When CuNb4Te2Se6 in C2/m, #12 is calculated with r2SCAN+rVV10, the convex hull distance ΔE_hull is 42 meV per atom, the crystal binding energy relative to isolated atoms is 4.84 eV per atom, the electronic DOS g(EF) is 0.45 per eV per atom, the bare electronic specific heat coefficient γ is 13.9 mJ/(mol K²), the crystallographic density Dx is 6.76 g/cm3 and the ΔHf (incl. SOC) is -0.809 eV per atom.
We ran DFT (r2SCAN) on MnCuAl2 in P4/mmm, #123 and found that its convex hull distance ΔE_hull is 0.0 meV per atom, its crystal binding energy relative to isolated atoms is 3.86 eV per atom, its electronic DOS g(EF) is 0.30 per eV per atom, its bare electronic specific heat coefficient γ is 2.80 mJ/(mol K²) and its crystallographic density Dx is 5.37 g/cm3.
When NiRu2Al3 in P4/mmm, #123 is calculated with DFT (r2SCAN), the convex hull distance ΔE_hull is 51 meV per atom, the crystal binding energy relative to isolated atoms is 5.40 eV per atom, the electronic DOS g(EF) is 0.51 per eV per atom, the bare electronic specific heat coefficient γ is 7.20 mJ/(mol K²) and the crystallographic density Dx is 7.38 g/cm3.
When NiIrGe in Pnma is calculated with DFT (r2SCAN), the convex hull distance ΔE_hull is 71 meV per atom, the crystal binding energy relative to isolated atoms is 5.40 eV per atom, the electronic DOS g(EF) is 0.61 per eV per atom, the bare electronic specific heat coefficient γ is 4.32 mJ/(mol K²), the crystallographic density Dx is 13.74 g/cm3 and the ΔHf (incl. SOC) is -0.174 eV per atom.
When LaGa2Al2 in P4/nmm, #129 is calculated with DFT (r2SCAN), the convex hull distance ΔE_hull is 45 meV per atom, the crystal binding energy relative to isolated atoms is 3.86 eV per atom, the electronic DOS g(EF) is 0.37 per eV per atom, the bare electronic specific heat coefficient γ is 4.40 mJ/(mol K²) and the crystallographic density Dx is 5.36 g/cm3.
When VCoB3 in Cmcm, #63 is calculated with DFT (r2SCAN), the convex hull distance ΔE_hull is 0.0 meV per atom, the crystal binding energy relative to isolated atoms is 6.19 eV per atom, the electronic DOS g(EF) is 0.34 per eV per atom, the bare electronic specific heat coefficient γ is 4.00 mJ/(mol K²) and the crystallographic density Dx is 6.14 g/cm3.
When Eu2Pd2In in C2/c, #15 is calculated with DFT (r2SCAN), the convex hull distance ΔE_hull is 0.0 meV per atom, the crystal binding energy relative to isolated atoms is 3.76 eV per atom, the electronic DOS g(EF) is 0.65 per eV per atom, the bare electronic specific heat coefficient γ is 7.60 mJ/(mol K²) and the crystallographic density Dx is 8.69 g/cm3.
When MgCuSn in P-62m, #189 is calculated with DFT (r2SCAN), the convex hull distance ΔE_hull is 110 meV per atom, the crystal binding energy relative to isolated atoms is 3.03 eV per atom, the electronic DOS g(EF) is 0.28 per eV per atom, the bare electronic specific heat coefficient γ is 2.01 mJ/(mol K²), the crystallographic density Dx is 6.16 g/cm3 and the ΔHf (incl. SOC) is -0.078 eV per atom.
When Ag7Te in Fm-3m, #225 is calculated with DFT (r2SCAN), the convex hull distance ΔE_hull is 116 meV per atom, the crystal binding energy relative to isolated atoms is 2.72 eV per atom, the electronic DOS g(EF) is 0.25 per eV per atom, the bare electronic specific heat coefficient γ is 4.80 mJ/(mol K²), the crystallographic density Dx is 9.77 g/cm3 and the ΔHf (incl. SOC) is 0.080 eV per atom.
We ran DFT (r2SCAN) on Na3CaPu2S6 in C2/m, #12 and found that its convex hull distance ΔE_hull is 0.0 meV per atom, its crystal binding energy relative to isolated atoms is 4.38 eV per atom, its electronic DOS g(EF) is 0.50 per eV per atom, its bare electronic specific heat coefficient γ is 14.2 mJ/(mol K²), its crystallographic density Dx is 4.68 g/cm3 and its ΔHf (incl. SOC) is -1.920 eV per atom.
When Cu9Ta16O48 in Fmmm, #69 is calculated with r2SCAN+U, the convex hull distance ΔE_hull is 5 meV per atom, the electronic DOS g(EF) is 0.18 per eV per atom, the bare electronic specific heat coefficient γ is 30.7 mJ/(mol K²), the crystallographic density Dx is 8.22 g/cm3 and the ΔHf (incl. SOC) is -2.629 eV per atom.
When MgMnRu2C in P4/mmm is calculated with DFT (r2SCAN), the convex hull distance ΔE_hull is 42 meV per atom, the crystal binding energy relative to isolated atoms is 5.08 eV per atom, the electronic DOS g(EF) is 0.59 per eV per atom, the bare electronic specific heat coefficient γ is 7.00 mJ/(mol K²) and the crystallographic density Dx is 7.51 g/cm3.
We ran r2SCAN+rVV10 on black P in Cmce, #64 and found that its convex hull distance ΔE_hull is 0.0 meV per atom, its crystal binding energy relative to isolated atoms is 3.55 eV per atom, its electronic DOS g(EF) is 0.004 per eV per atom, its bare electronic specific heat coefficient γ is 0.01 mJ/(mol K²) and its crystallographic density Dx is 2.61 g/cm3. Measurements on P (Cmce) find a cohesive energy of 3.43 eV per atom (black phosphorus) and a density of 2.69 g/cm³ (orthorhombic black).
When Sc3GeTe2 in C2/c, #15 is calculated with DFT (r2SCAN), the convex hull distance ΔE_hull is 18 meV per atom, the crystal binding energy relative to isolated atoms is 4.66 eV per atom, the electronic DOS g(EF) is 0.40 per eV per atom, the bare electronic specific heat coefficient γ is 5.64 mJ/(mol K²), the crystallographic density Dx is 5.33 g/cm3 and the ΔHf (incl. SOC) is -1.238 eV per atom.
We ran DFT (r2SCAN) on TiVN in P21/c, #14 and found that its convex hull distance ΔE_hull is 97 meV per atom, its crystal binding energy relative to isolated atoms is 5.97 eV per atom, its electronic DOS g(EF) is 0.46 per eV per atom, its bare electronic specific heat coefficient γ is 3.21 mJ/(mol K²) and its crystallographic density Dx is 5.59 g/cm3.
When Ba7Cu3 in P63mc, #186 is calculated with DFT (r2SCAN), the convex hull distance ΔE_hull is 75 meV per atom, the crystal binding energy relative to isolated atoms is 2.54 eV per atom, the electronic DOS g(EF) is 0.89 per eV per atom, the bare electronic specific heat coefficient γ is 20.9 mJ/(mol K²) and the crystallographic density Dx is 4.31 g/cm3.
We ran DFT (r2SCAN) on PuCo2Si2 in I4/mmm, #139 and found that its convex hull distance ΔE_hull is 0.0 meV per atom, its crystal binding energy relative to isolated atoms is 5.04 eV per atom, its electronic DOS g(EF) is 0.28 per eV per atom, its bare electronic specific heat coefficient γ is 3.30 mJ/(mol K²), its crystallographic density Dx is 9.47 g/cm3 and its ΔHf (incl. SOC) is -0.640 eV per atom.
When Pd12AlSn3 in P4/mmm is calculated with DFT (r2SCAN), the convex hull distance ΔE_hull is 18 meV per atom, the crystal binding energy relative to isolated atoms is 4.43 eV per atom, the electronic DOS g(EF) is 0.53 per eV per atom, the bare electronic specific heat coefficient γ is 19.8 mJ/(mol K²), the crystallographic density Dx is 11.01 g/cm3 and the ΔHf (incl. SOC) is -0.515 eV per atom.
We ran DFT (r2SCAN) on Ti2InAl in Pmmn, #59 and found that its convex hull distance ΔE_hull is 62 meV per atom, its crystal binding energy relative to isolated atoms is 4.13 eV per atom, its electronic DOS g(EF) is 0.51 per eV per atom, its bare electronic specific heat coefficient γ is 4.76 mJ/(mol K²) and its crystallographic density Dx is 5.54 g/cm3.
When Heusler Fe2TiSn is calculated with DFT (r2SCAN), the convex hull distance ΔE_hull is 69 meV per atom, the crystal binding energy relative to isolated atoms is 4.43 eV per atom, the electronic DOS g(EF) is 0.55 per eV per atom, the bare electronic specific heat coefficient γ is 5.20 mJ/(mol K²), the crystallographic density Dx is 8.01 g/cm3 and the ΔHf (incl. SOC) is -0.115 eV per atom.
We ran DFT (r2SCAN) on Pd3CuBe2 in P4/mmm and found that its convex hull distance ΔE_hull is 0.0 meV per atom, its crystal binding energy relative to isolated atoms is 4.43 eV per atom, its electronic DOS g(EF) is 0.23 per eV per atom, its bare electronic specific heat coefficient γ is 3.24 mJ/(mol K²) and its crystallographic density Dx is 9.39 g/cm3.
When MgPdInSn in P3m1, #156 is calculated with DFT (r2SCAN), the convex hull distance ΔE_hull is 74 meV per atom, the crystal binding energy relative to isolated atoms is 3.23 eV per atom, the electronic DOS g(EF) is 0.33 per eV per atom, the bare electronic specific heat coefficient γ is 3.08 mJ/(mol K²), the crystallographic density Dx is 6.58 g/cm3 and the ΔHf (incl. SOC) is -0.366 eV per atom.
When Sc4Co3 in R-3m, #166 is calculated with DFT (r2SCAN), the convex hull distance ΔE_hull is 108 meV per atom, the crystal binding energy relative to isolated atoms is 4.47 eV per atom, the electronic DOS g(EF) is 0.35 per eV per atom, the bare electronic specific heat coefficient γ is 5.74 mJ/(mol K²) and the crystallographic density Dx is 4.93 g/cm3.
When HfZrCu6 in R-3, #148 is calculated with DFT (r2SCAN), the convex hull distance ΔE_hull is 81 meV per atom, the crystal binding energy relative to isolated atoms is 4.52 eV per atom, the electronic DOS g(EF) is 0.68 per eV per atom, the bare electronic specific heat coefficient γ is 12.80 mJ/(mol K²), the crystallographic density Dx is 9.54 g/cm3 and the ΔHf (incl. SOC) is -0.096 eV per atom.
We ran DFT (r2SCAN) on BaYMn2O5 in P4/mmm, #123 and found that its convex hull distance ΔE_hull is 0.0 meV per atom, its crystal binding energy relative to isolated atoms is 5.80 eV per atom, its electronic DOS g(EF) is 0.08 per eV per atom, its bare electronic specific heat coefficient γ is 1.80 mJ/(mol K²) and its crystallographic density Dx is 5.98 g/cm3.
We ran r2SCAN+rVV10 on Bi3Sb in Pmm2, #25 and found that its convex hull distance ΔE_hull is 13 meV per atom, its crystal binding energy relative to isolated atoms is 2.60 eV per atom, its electronic DOS g(EF) is 0.07 per eV per atom, its bare electronic specific heat coefficient γ is 0.72 mJ/(mol K²), its crystallographic density Dx is 9.06 g/cm3 and its ΔHf (incl. SOC) is 0.020 eV per atom.
We ran DFT (r2SCAN) on SrRu2BP in I4mm, #107 and found that its convex hull distance ΔE_hull is 0.0 meV per atom, its crystal binding energy relative to isolated atoms is 5.53 eV per atom, its electronic DOS g(EF) is 0.22 per eV per atom, its bare electronic specific heat coefficient γ is 2.55 mJ/(mol K²) and its crystallographic density Dx is 6.34 g/cm3.
When CrPdPt2 in P4/mmm is calculated with DFT (r2SCAN), the convex hull distance ΔE_hull is 0.0 meV per atom, the crystal binding energy relative to isolated atoms is 5.07 eV per atom, the electronic DOS g(EF) is 0.59 per eV per atom, the bare electronic specific heat coefficient γ is 5.52 mJ/(mol K²), the crystallographic density Dx is 15.59 g/cm3 and the ΔHf (incl. SOC) is -0.324 eV per atom.
We ran DFT (r2SCAN) on Hf6MnZn5 in Immm and found that its convex hull distance ΔE_hull is 22 meV per atom, its crystal binding energy relative to isolated atoms is 4.27 eV per atom, its electronic DOS g(EF) is 0.39 per eV per atom, its bare electronic specific heat coefficient γ is 10.9 mJ/(mol K²), its crystallographic density Dx is 11.61 g/cm3 and its ΔHf (incl. SOC) is -0.213 eV per atom.
When CaGdNi2P2 in P63/mmc, #194 is calculated with DFT (r2SCAN), the convex hull distance ΔE_hull is 0.0 meV per atom, the crystal binding energy relative to isolated atoms is 4.86 eV per atom, the electronic DOS g(EF) is 0.34 per eV per atom, the bare electronic specific heat coefficient γ is 4.86 mJ/(mol K²) and the crystallographic density Dx is 5.96 g/cm3.
When Ni9GaAs2 in P4/mmm, #123 is calculated with DFT (r2SCAN), the convex hull distance ΔE_hull is 37 meV per atom, the crystal binding energy relative to isolated atoms is 4.40 eV per atom, the electronic DOS g(EF) is 0.46 per eV per atom, the bare electronic specific heat coefficient γ is 13.0 mJ/(mol K²) and the crystallographic density Dx is 9.31 g/cm3.
We ran DFT (r2SCAN) on AgAl2 in Pmmn, #59 and found that its convex hull distance ΔE_hull is 16 meV per atom, its crystal binding energy relative to isolated atoms is 3.36 eV per atom, its electronic DOS g(EF) is 0.29 per eV per atom, its bare electronic specific heat coefficient γ is 2.04 mJ/(mol K²) and its crystallographic density Dx is 5.51 g/cm3.